r2SCAN+rVV10 gives CsMnUS3 (space group Cmcm) a mean Bader basin volume V_Bader of Cs of 36.7 Å³, a mean Bader basin volume V_Bader of Mn of 13.3 Å³, a mean Bader basin volume V_Bader of U of 20.3 Å³ and a mean Bader basin volume V_Bader of S of 31.3 Å³. r2SCAN+rVV10 predicts that a film of V3Sn (100) on LiOH (001) (remark: this method failed a lab check: work of separation) has an interfacial work of separation of 0.801 J m-2. r2SCAN gives ThAlGe (space group I41md) a surface energy of the most stable facet and termination of 0.90 J m-2. r2SCAN gives BaCu10P4 (space group C2/m) a mean Bader basin volume V_Bader of Ba of 23.1 Å³, a mean Bader basin volume V_Bader of Cu of 12.1 Å³ and a mean Bader basin volume V_Bader of P of 17.5 Å³.